- MoSi2O6 [C2/c]: r2SCAN+U calculated E<sub>g</sub> 1.4 eV
- BiCd<sub>2</sub>O<sub>2</sub>(AsO<sub>4</sub>) [Cmc2<sub>1</sub>], (130) face, CdO-terminated, with O beneath: r²SCAN energy of filled surface states above the top of the valence band 0.52 eV, mean in-plane tensile surface stress -0.1 N/m
- Cr<sub>2</sub>PdPt<sub>9</sub> [P4/mmm]: r²SCAN number of 3d electrons per chromium atom in filled states 4.8, centroid of the occupied Cr 3d PDOS (E<sub>F</sub> = 0) -2.24 eV, number of 4d electrons per palladium atom in filled states 9.3, centroid of the occupied Pd 4d PDOS (E<sub>F</sub> = 0) -2.82 eV, number of 5d electrons per platinum atom in filled states 8.9, centroid of the occupied Pt 5d PDOS (E<sub>F</sub> = 0) -3.56 eV
- La<sub>2</sub>RhSi<sub>2</sub> [C2/m]: r²SCAN (remark: metallic, and in good metals electrons carry most of the heat) bulk/shear modulus ratio 1.79, longitudinal sound velocity v<sub>L</sub> 4.53 km/s, v<sub>t</sub> 2.56 km/s, v<sub>m</sub> 2.85 km/s, Debye temp. 298 K, minimum lattice thermal conductivity κ<sub>min</sub> 0.66 W/(m K)